DFT results

Formula & Symmetry & Method & Remark & Result \\
\hline
Cu2Al & C2/m & EAM (force field) & doubtful: it relaxed to a cell whose proportions differ from the given one's by over 8% & volume of the conventional unit cell (Z = 4) 162.5 Å³; volume per atom 13.54 Å³ \\
C$_{2}$H$_{3}$KN$_{10}$O$_{3}$ & P2$_{1}$/c, monoclinic & r2SCAN+rVV10 & - & conventional cell volume 853.5 Å³; number of formula units Z 4 \\
K$_{2}$TlDyI$_{6}$ & R3, rhombohedral & r2SCAN+rVV10 & - & volume of the unit cell (hexagonal axes) 1364 Å³; number of formula units Z 3; volume per atom 45.47 Å³ \\
Pd$_{6}$GeSi$_{2}$ & P-62m, hexagonal & DFT-HSE06 & - & volume of the conventional unit cell 129.0 Å³; number of formula units Z 1 \\
hcp Ir & - & PET-OMAD-S (machine-learned potential) & - & unit cell volume (2 atoms) 28.08 Å³ \\
HgTe & P3221 & LDA+U+SOC & - & cell volume (6 atoms) 170.4 Å³ \\
RhPtGe2 & Pmc21 & DFT-r2SCAN & - & unit-cell volume 125.8 Å³; number of formula units Z 2 \\
Pt$_{4}$Pd$_{6}$LiCu & I4/mmm, tetragonal & DFT-PBEsol & - & volume of the unit cell (Z = 2) 338.8 Å³; volume per atom 14.12 Å³ \\
CsYCdCl6 & P312 & r2SCAN+SOC & - & cell volume V (Z = 1) 319.4 Å³ \\
Rb$_{2}$TaBr$_{6}$ & Fm-3m, cubic & DFT-PBEsol & - & unit cell volume (Z = 4) 1140 Å³ \\
Sc5Ga3N8 & Cmmm & DFT-HSE06 & - & volume of the conventional unit cell 343.2 Å³; number of formula units Z 2 \\
ZrTcB4 & Cmmm & DFT-r2SCAN & - & unit-cell volume (24 atoms) 231.1 Å³ \\
BaPd$_{2}$S$_{3}$ & P4$_{1}$2$_{1}$2, tetragonal & DFT-r2SCAN & - & unit cell volume 573.1 Å³; number of atoms in the cell 24 \\
Cu$_{2}$AlGaO$_{4}$ & P-3m1, trigonal & MACE-MPA-0 (machine-learned potential) & - & cell volume V 86.89 Å³; number of formula units Z 1; volume per atom 10.86 Å³ \\
In$_{3}$B$_{3}$N$_{5}$As & P3m1, trigonal & PET-OMAD-S (machine-learned potential) & - & unit cell volume (12 atoms) 143.5 Å³ \\
FeNi$_{2}$Te$_{4}$ & C2/m, monoclinic & DFT (LDA) & - & volume of the unit cell (Z = 2) 267.7 Å³ \\
Ti2PtAl3 & Cmmm & vdW-DF3-opt1 & - & unit-cell volume (Z = 2) 182.6 Å³ \\
CaGe & Cmcm, orthorhombic & DFT-PBEsol & - & unit cell volume (Z = 4) 192.4 Å³; volume per atom 24.05 Å³ \\
Ti$_{3}$GeC & Cmcm, orthorhombic & DFT-r2SCAN & - & conventional cell volume (Z = 4) 277.0 Å³; volume per atom 13.85 Å³ \\
Hf$_{7}$C$_{5}$Cl$_{4}$ & P-3m1, trigonal & DFT-r2SCAN & - & volume of the conventional unit cell 258.7 Å³; number of atoms in the cell 16 \\
ScPt$_{2}$Cd & P4/mmm, tetragonal & WC & - & unit cell volume (Z = 1) 67.24 Å³ \\
In$_{4}$Ga$_{2}$P$_{3}$As$_{3}$ & P3m1, trigonal & DFT-PBEsol & - & unit-cell volume (12 atoms) 299.3 Å³; volume per atom 24.94 Å³ \\
Ca$_{5}$As$_{3}$H & P6$_{3}$/mcm, hexagonal & DFT-PBEsol & - & volume of the conventional unit cell 398.7 Å³; number of atoms in the cell 18 \\
Mg$_{2}$SnSe$_{4}$ & I-42m, tetragonal & PET-MAD-S 1.6+D3(BJ) (machine-learned potential) & - & unit cell volume 391.7 Å³; number of atoms in the cell 14 \\
Xe & Fm-3m, cubic & rVV10 & - & unit cell volume 216.7 Å³; number of atoms in the cell 4 \\
TaI3Br & Cm & r2SCAN+rVV10 & - & unit-cell volume 695.6 Å³; number of formula units Z 4 \\
Ag$_{2}$S & Cmcm, orthorhombic & r2SCAN+rVV10 & - & unit cell volume (Z = 4) 232.8 Å³ \\
MgHgMo2N4 & P-3m1 & PET-OMat-S (machine-learned potential) & - & cell volume V 94.20 Å³; number of formula units Z 1 \\
CS$_{2}$ & Pbcn, orthorhombic & PET-OMAD-S+D3(BJ) (machine-learned potential) & - & volume of the unit cell (Z = 4) 276.8 Å³ \\
PbCaTa2O6 & I-42m & DFT-PBEsol & - & unit cell volume 254.0 Å³; number of atoms in the cell 20 \\
NaNdBr4 & P-1 & r2SCAN+rVV10 & - & cell volume V (Z = 2) 363.2 Å³ \\
SnGeO4 & Cmmm & DFT-PBEsol & - & volume of the unit cell 129.5 Å³; number of formula units Z 2 \\